crystal & space group & case & method & remark & magnetic moment per atom [μ_B/atom] \\
\hline
Co9Si2Y & I41/amd, tetragonal & - & r2SCAN meta-GGA & - & 1.07 \\
CeTe3Y & Cmcm, orthorhombic & - & r²SCAN+rVV10 & - & 0.00 \\
GeI3In & R3c, rhombohedral & - & r²SCAN+rVV10 & - & 0.00 \\
CoFe6 & R-3m, rhombohedral & under 3 GPa pressure & HSEsol & - & 2.61 \\
TaMnSe5 & P21/m & +1.5% uniaxial strain along [010], other dimensions held & r²SCAN+rVV10 & not the ground state & 0.55 \\
PbCu(CO3)2 & P-1 & - & r2SCAN meta-GGA & - & 0.00 \\
Hg3Ho2Pb3 & Pmmm, orthorhombic & - & r2SCAN meta-GGA & 4f moments left out & 0.00 \\
Al4B4MgO16V3 & P21/m, monoclinic & - & r²SCAN+U & - & 0.00 \\
Co2CrSn & Fm-3m, cubic & using the CrRh2Sn cell parameters & optB86b-vdW & - & 1.02 \\
FePd2Pt & Fmmm, orthorhombic & - & optB86b-vdW & - & 1.02 \\
Cl5Gd2 & P21/m, monoclinic & - & r²SCAN+rVV10 & - & 2.14 \\
MnS3Sn2 & Pnma, orthorhombic & - & r²SCAN+rVV10 & - & 0.00 \\
KLaNi4P4 & P4/nmm, tetragonal & - & r2SCAN meta-GGA & - & 0.00 \\
Ga2Sm & P6/mmm, hexagonal & - & r2SCAN meta-GGA & 4f moments left out & 0.00 \\
manganese disulfide (MnS2) & R-3m, rhombohedral & two-dimensional crystal, 3L & DFT-LDA & - & 0.90 \\
Mo2Fe3Co2Ni3 & Pc & 2 + 2 superlattice & DFT (PBEsol) & - & 0.75 \\
F12Rb2ScV3 & R-3m, rhombohedral & - & r²SCAN+U & - & 0.44 \\
CoNi4Pd & P3m1, trigonal & - & DFT-LDA & - & 0.73 \\
CrMnFe2 & Immm & - & r2SCAN meta-GGA & - & 1.47 \\
Ga3Mo3Se11W & P321, trigonal & - & r²SCAN+rVV10 & - & 0.00 \\
CaAs2O6 & P-31m & - & HSE06 hybrid DFT & - & 0.00 \\
Cs2O8V3 & P4bm, tetragonal & - & r²SCAN+U & - & 0.08 \\
GeSe8V4 & I-4m2, tetragonal & - & r2SCAN meta-GGA & - & 0.59 \\
europium thioaluminate (EuAl2S4) & Cccm, orthorhombic & - & r2SCAN meta-GGA & - & 1.00 \\
IrPt2Te4 & R-3m, rhombohedral & - & r²SCAN+rVV10 & - & 0.00 \\
DyCrO3 & R3c & - & r²SCAN+U & 4f moments left out & 0.00 \\
LaMnO6SbSr & Pc, monoclinic & - & r2SCAN meta-GGA & - & 0.00 \\
FeIn4 & Im-3m, cubic & FM configuration & DFT (PBEsol) & doubtful & 0.36 \\
GaAl2CrVSiO12 & P-1 & - & r2SCAN meta-GGA & - & 0.00 \\
Fe3Rh5 & Cmmm & - & r2SCAN meta-GGA & the magnetic order is undecided & 1.65 \\
CeS3Y2 & Immm, orthorhombic & - & r2SCAN meta-GGA & - & 0.00 \\
zirconia (ZrO2) & P21/m, monoclinic & - & r2SCAN meta-GGA & - & 0.00 \\